We ran r2SCAN on YVO$_4$ (space group I4$_1$/amd, tetragonal) and found that its unit cell volume is 320.1 Å³ and its number of atoms in the cell is 24.

When Y2Co2In (space group P4/mbm) is calculated with PBEsol, the unit cell volume is 190.7 Å³, the number of formula units Z is 2 and the volume per atom is 19.07 Å³.

We ran r2SCAN on Fe2TeO6 (space group P42/mnm) and found that its unit cell volume is 193.5 Å³, its number of formula units Z is 2 and its volume per atom is 10.75 Å³.

When LaInN (space group P4/nmm) is calculated with MACE-MPA-0 (machine-learned potential), the unit cell volume is 180.1 Å³ and the number of formula units Z is 2.